DFT results

PaP2O6F2 (P-3m1); r2SCAN+rVV10; magnetization M: 0.1 μB/atom
La2Rh3IrSb4 (P-4m2); r²SCAN; magnetization M: 0.1 μB/atom